{"formula": "RuI3", "sg": "No. 193", "case": "+1.5% shear deformation between [0001] and [1-100]", "xc": "r2SCAN+D3(BJ)", "density of states within about 0.2 eV of the Fermi energy [states/eV per atom]": 0.965, "total energy per atom referenced to zero strain [meV/atom]": 0.110, "stress in shear [GPa]": 0.075}
{"formula": "LuAgSn", "sg": "No. 186", "case": "in the ScAgSn lattice", "xc": "HSE12", "density of states within about 0.2 eV of the Fermi energy [states/eV per atom]": 0.100}
{"formula": "W4Nb3Mo", "sg": "No. 8", "xc": "rev-vdW-DF2", "density of states within about 0.2 eV of the Fermi energy [states/eV per atom]": 0.478}
{"formula": "Sc2Se", "sg": "Pnma", "case": "(100) surface, 3.6 Å film", "xc": "LDA", "density of states within about 0.2 eV of the Fermi energy [states/eV per atom]": 1.791}
{"formula": "Re3Cr2", "sg": "No. 123", "xc": "HSE", "density of states within about 0.2 eV of the Fermi energy [states/eV per atom]": 0.594}
{"formula": "HgCdTe2", "sg": "No. 156", "xc": "rVV10", "density of states within about 0.2 eV of the Fermi energy [states/eV per atom]": 0.599}
{"formula": "SbPS", "sg": "No. 129", "case": "in the SbPSe lattice", "xc": "LDA (VWN)", "density of states within about 0.2 eV of the Fermi energy [states/eV per atom]": 0.389}
{"formula": "MgInF6", "sg": "No. 225", "xc": "r2SCAN+D3(BJ)", "density of states within about 0.2 eV of the Fermi energy [states/eV per atom]": 1.309}
{"formula": "Dy2CuGa", "sg": "No. 123", "case": "-2.25% strain along the [001] axis, no transverse cell relaxation", "xc": "GGA-PBEsol", "remark": "not the ground state", "density of states within about 0.2 eV of the Fermi energy [states/eV per atom]": 4.767, "average band velocity magnitude at E_F [10⁵ m/s]": 0.591, "electron spin polarization in an energy window around E_F [%]": -84.90, "maximum local spin moment [μB]": 4.682, "total energy per atom referenced to zero strain [meV/atom]": 2.862, "uniaxial stress (tension positive) [GPa]": -2.025}
{"formula": "NbWC", "sg": "P3m1", "xc": "optB88-vdW", "density of states within about 0.2 eV of the Fermi energy [states/eV per atom]": 0.370, "average band velocity magnitude at E_F [10⁵ m/s]": 6.215}
{"formula": "TiRu2MoN4", "sg": "No. 156", "xc": "LDA", "density of states within about 0.2 eV of the Fermi energy [states/eV per atom]": 0.731}
{"formula": "ZrGa2Ge", "sg": "No. 123", "xc": "GGA-PBEsol", "density of states within about 0.2 eV of the Fermi energy [states/eV per atom]": 0.447, "VRH shear modulus G [GPa]": 35.55, "isotropic Young's modulus in the Voigt–Reuss–Hill (VRH) scheme [GPa]": 95.82, "elastic modulus C11 [GPa]": 137.2, "elastic modulus C12 [GPa]": 86.64, "elastic modulus C13 [GPa]": 92.31}
{"formula": "Cu3Si", "sg": "No. 225", "case": "in the Fe3Si lattice", "xc": "r²SCAN", "density of states within about 0.2 eV of the Fermi energy [states/eV per atom]": 0.204, "average band velocity magnitude at E_F [10⁵ m/s]": 11.66, "elastic modulus C11 [GPa]": 208.1, "elastic modulus C12 [GPa]": 209.2, "elastic modulus C44 [GPa]": 127.4}
{"formula": "Hf2N", "sg": "I41/amd", "case": "+2.4% uniaxial strain along [110], other dimensions held", "xc": "GGA-PBEsol", "density of states within about 0.2 eV of the Fermi energy [states/eV per atom]": 0.437, "total energy per atom referenced to zero strain [meV/atom]": 8.464, "uniaxial stress (tension positive) [GPa]": 7.357}
{"formula": "rock-salt ScSe", "xc": "GGA-PBEsol", "density of states within about 0.2 eV of the Fermi energy [states/eV per atom]": 0.591, "average band velocity magnitude at E_F [10⁵ m/s]": 6.713}
{"formula": "RhP", "sg": "No. 63", "xc": "GGA-PBEsol", "density of states within about 0.2 eV of the Fermi energy [states/eV per atom]": 0.565, "average band velocity magnitude at E_F [10⁵ m/s]": 3.757, "free-carrier plasma energy averaged over all directions [eV]": 4.264, "direction-averaged ρλ [10⁻¹⁶ Ω m²]": 13.42}
{"formula": "TiNiCo2", "sg": "No. 123", "case": "7.5 GPa", "xc": "WC", "density of states within about 0.2 eV of the Fermi energy [states/eV per atom]": 1.076, "average band velocity magnitude at E_F [10⁵ m/s]": 2.306, "electron spin polarization in an energy window around E_F [%]": -19.67, "maximum local spin moment [μB]": 0.688}
{"formula": "Fe2CoMn3", "sg": "No. 10", "xc": "GGA-PBEsol", "remark": "not the ground state; doubtful", "density of states within about 0.2 eV of the Fermi energy [states/eV per atom]": 1.464}
{"formula": "Co2Ru2GeSi", "sg": "No. 99", "xc": "TM", "density of states within about 0.2 eV of the Fermi energy [states/eV per atom]": 0.986, "electron spin polarization in an energy window around E_F [%]": -2.62, "maximum local spin moment [μB]": 1.365}
{"formula": "Au6NiBi", "sg": "No. 123", "xc": "HSE03", "density of states within about 0.2 eV of the Fermi energy [states/eV per atom]": 0.292, "VRH shear modulus G [GPa]": 13.52, "isotropic Young's modulus in the Voigt–Reuss–Hill (VRH) scheme [GPa]": 39.10, "elastic modulus C11 [GPa]": 135.0, "elastic modulus C12 [GPa]": 114.7, "elastic modulus C13 [GPa]": 114.5}
{"formula": "Nb2Mo3S7Se3", "sg": "Cm", "case": "sheet, 2 layers", "xc": "SOGGA", "density of states within about 0.2 eV of the Fermi energy [states/eV per atom]": 0.292}
{"formula": "Ti2Rh", "sg": "No. 139", "xc": "GGA-PBEsol", "density of states within about 0.2 eV of the Fermi energy [states/eV per atom]": 0.468, "average band velocity magnitude at E_F [10⁵ m/s]": 4.165}
{"formula": "Sc3In", "sg": "No. 194", "case": "in the Ti3In lattice", "xc": "r2SCAN+SOC", "density of states within about 0.2 eV of the Fermi energy [states/eV per atom]": 1.554}
{"formula": "V3AsN", "sg": "No. 63", "case": "(110)-oriented surface, 11.7 Å thick", "xc": "r²SCAN", "remark": "doubtful: the cells may differ in a second way, such as a distortion that only some of them made, so their differences needn't come from the stated change", "density of states within about 0.2 eV of the Fermi energy [states/eV per atom]": 0.658}
{"formula": "Au3Ag4In2", "sg": "C2/m", "xc": "r²SCAN", "density of states within about 0.2 eV of the Fermi energy [states/eV per atom]": 0.291, "VRH shear modulus G [GPa]": 22.73, "isotropic Young's modulus in the Voigt–Reuss–Hill (VRH) scheme [GPa]": 63.69, "polycrystalline Poisson's ratio ν (Hill average)": 0.401, "polycrystalline P-wave velocity [km s⁻¹]": 3.297, "transverse sound velocity v_t of the polycrystalline aggregate [km s⁻¹]": 1.340}
{"formula": "Zr3In2Ga", "sg": "No. 123", "xc": "HSE", "density of states within about 0.2 eV of the Fermi energy [states/eV per atom]": 0.530, "VRH shear modulus G [GPa]": 58.68, "isotropic Young's modulus in the Voigt–Reuss–Hill (VRH) scheme [GPa]": 148.5, "elastic modulus C11 [GPa]": 180.1, "elastic modulus C12 [GPa]": 68.55, "elastic modulus C13 [GPa]": 70.82}
{"formula": "ZrTiAs", "sg": "No. 139", "case": "10 GPa", "xc": "AM05", "density of states within about 0.2 eV of the Fermi energy [states/eV per atom]": 0.522}
{"formula": "AuF2", "sg": "Cmce", "case": "+1% uniaxial strain along [001]", "xc": "vdW-DF2", "density of states within about 0.2 eV of the Fermi energy [states/eV per atom]": 0.622, "total energy per atom referenced to zero strain [meV/atom]": 0.122, "uniaxial stress (tension positive) [GPa]": 0.228}
{"formula": "Pd3In", "sg": "No. 59", "xc": "HSE", "density of states within about 0.2 eV of the Fermi energy [states/eV per atom]": 0.274, "VRH shear modulus G [GPa]": 39.14, "isotropic Young's modulus in the Voigt–Reuss–Hill (VRH) scheme [GPa]": 108.2, "polycrystalline Poisson's ratio ν (Hill average)": 0.382, "polycrystalline P-wave velocity [km s⁻¹]": 4.275, "transverse sound velocity v_t of the polycrystalline aggregate [km s⁻¹]": 1.866}
{"formula": "HfTi3N2", "sg": "No. 99", "case": "uniaxially strained by +0.75% along [001]", "xc": "GGA-PBEsol", "density of states within about 0.2 eV of the Fermi energy [states/eV per atom]": 0.488, "total energy per atom referenced to zero strain [meV/atom]": 0.535, "uniaxial stress (tension positive) [GPa]": 1.722}
{"formula": "AgTmS2", "sg": "No. 166", "case": "in the KTmS2 lattice", "xc": "GGA-PBEsol", "density of states within about 0.2 eV of the Fermi energy [states/eV per atom]": 2.341, "average band velocity magnitude at E_F [10⁵ m/s]": 0.577, "electron spin polarization in an energy window around E_F [%]": -90.58, "maximum local spin moment [μB]": 1.599}
{"formula": "NiAgPd2Sn2", "sg": "No. 156", "xc": "r²SCAN", "density of states within about 0.2 eV of the Fermi energy [states/eV per atom]": 0.314}